At the PBEsol+DMFT level, a (100)-oriented surface of Ge2Ni2Tb (space group I4/mmm) (4.0 Å slab) shows a γel of 9.755 mJ/(mol K²).
According to r2SCAN+U, MnSb2O6 (space group P-31m) has a heat capacity Cv at 50 K of 22.5 J/(mol K), a heat capacity Cv at 100 K of 63.0 J/(mol K), a heat capacity Cv at 200 K of 126.0 J/(mol K), a heat capacity Cv at 298 K of 164.7 J/(mol K), a heat capacity Cv at 600 K of 206.1 J/(mol K) and a heat capacity Cv at 1000 K of 217.8 J/(mol K).